[r²SCAN+rVV10] RbHI3 (No. 12): mean Bader charge (Rb) = 0.84 e, mean Bader charge (H) = 0.04 e, mean Bader charge (I) = -0.29 e
[r2SCAN meta-GGA] CaBe2Ge2-type Pd2SrSb2: mean Bader charge (Sr) = 1.44 e, mean Bader charge (Pd) = -0.66 e, mean Bader charge (Sb) = -0.06 e
[r2SCAN meta-GGA] Cr2VC2 (No. 63): mean Bader charge (V) = 1.40 e, mean Bader charge (Cr) = 0.98 e, mean Bader charge (C) = -1.68 e
[r²SCAN+rVV10] C16H24Cl4CuN2 (No. 5): mean Bader charge (N) = -1.12 e, mean Bader charge (H) = 0.16 e, mean Bader charge (Cu) = 0.96 e, mean Bader charge (C) = 0.00 e, mean Bader charge (Cl) = -0.64 e
[r2SCAN meta-GGA] SnTi4S8 (No. 166): mean Bader charge (Ti) = 1.79 e, mean Bader charge (Sn) = 1.32 e, mean Bader charge (S) = -1.06 e
[r²SCAN+rVV10] TaTeCl9 (No. 2): mean Bader charge (Ta) = 2.60 e, mean Bader charge (Te) = 1.88 e, mean Bader charge (Cl) = -0.50 e
[r2SCAN meta-GGA] Sc5Zr5Ga6 (Amm2): mean Bader charge (Sc) = 1.42 e, mean Bader charge (Zr) = 1.02 e, mean Bader charge (Ga) = -2.04 e
[r2SCAN meta-GGA] AuGeP (No. 5): mean Bader charge (Au) = -0.30 e, mean Bader charge (Ge) = 0.45 e, mean Bader charge (P) = -0.15 e
[r2SCAN meta-GGA] ScMgSe2 (No. 166): mean Bader charge (Mg) = 1.69 e, mean Bader charge (Sc) = 1.58 e, mean Bader charge (Se) = -1.63 e
[r²SCAN+U] VK2RbF6 (No. 14): mean Bader charge (Rb) = 0.91 e, mean Bader charge (K) = 0.90 e, mean Bader charge (V) = 2.12 e, mean Bader charge (F) = -0.80 e
[r2SCAN meta-GGA] Dy2Ir3Ge5 (Ibam): mean Bader charge (Dy) = 1.70 e, mean Bader charge (Ir) = -1.23 e, mean Bader charge (Ge) = 0.06 e
[r2SCAN meta-GGA] Rb3Mn2H9 (R-3c): mean Bader charge (Rb) = 0.82 e, mean Bader charge (Mn) = 1.14 e, mean Bader charge (H) = -0.53 e
[r2SCAN meta-GGA] TaZrCeN3 (No. 11): mean Bader charge (Ce) = 1.73 e, mean Bader charge (Zr) = 1.99 e, mean Bader charge (Ta) = 1.64 e, mean Bader charge (N) = -1.79 e
[r2SCAN meta-GGA] OsAg3I2F6 (No. 12): mean Bader charge (Ag) = 0.50 e, mean Bader charge (Os) = 2.73 e, mean Bader charge (I) = -0.23 e, mean Bader charge (F) = -0.63 e
[r²SCAN+U] PuKRb2Cl6 (No. 14): mean Bader charge (Rb) = 0.88 e, mean Bader charge (K) = 0.86 e, mean Bader charge (Pu) = 2.06 e, mean Bader charge (Cl) = -0.78 e
[r2SCAN meta-GGA] AuAsSe (No. 1): mean Bader charge (Au) = -0.10 e, mean Bader charge (As) = 0.34 e, mean Bader charge (Se) = -0.24 e